First-principles data

| formula | symmetry | method | result |
|---|---|---|---|
| La2FeO5 | P21/m | r2SCAN+U | unit-cell volume 243.0 Å³; number of atoms in the cell 16 |
| CaGeP$_2$O$_8$ | C2/c | r²SCAN | unit-cell volume 553.9 Å³; number of atoms in the cell 48 |
| IrFe$_2$B$_2$ | Pnnm | GGA-PBE | unit-cell volume 192.4 Å³; number of formula units Z 4; volume per atom 9.620 Å³ |
| Ga$_3$PtNi$_2$Zr$_3$ | P$\bar{6}$2m | r²SCAN | unit-cell volume 146.8 Å³; number of atoms in the cell 9 |
| wolframite-type WMgO$_4$ | - | r2SCAN+rVV10 | unit-cell volume (Z = 2) 129.9 Å³ |
| ZnBaO$_2$ | P3$_1$21 | r²SCAN | unit-cell volume (12 atoms) 201.5 Å³ |
| TiPtSi | F-43m | PET-MAD-S 1.6 (machine-learned potential) | unit-cell volume 201.9 Å³; number of atoms in the cell 12 |
| Zn$_3$Hf | P6$_3$/mmc | PET-MAD-S 1.6 (machine-learned potential) | unit-cell volume (8 atoms) 124.0 Å³ |
| spinel In$_2$CdO$_4$ | Fd$\bar{3}$m | HSE | unit-cell volume 776.2 Å³; number of formula units Z 8 |
| Ga$_2$Ni$_5$Fe | P4/mmm | r²SCAN | unit-cell volume (Z = 2) 180.8 Å³ |
| Nb8Ru3Cu5 | P4mm | MACE-MPA-0 (machine-learned potential) | unit-cell volume (16 atoms) 249.2 Å³ |
| Ag$_3$Cu$_5$ | Amm2 | r2SCAN+rVV10+SOC | unit-cell volume (16 atoms) 216.2 Å³ |
| Ag$_3$GdLi$_6$ | C2/m | r²SCAN | unit-cell volume (40 atoms) 753.2 Å³; volume per atom 18.83 Å³ |
| SnCuSr | P6$_3$/mmc | r²SCAN | unit-cell volume 163.5 Å³; number of formula units Z 2; volume per atom 27.25 Å³ |
| VO2F | Imma | GGA-PBEsol | unit-cell volume (Z = 4) 198.6 Å³; volume per atom 12.41 Å³ |
| CuNiMg$_2$ | Fm$\bar{3}$m | HSE | unit-cell volume (Z = 4) 235.7 Å³ |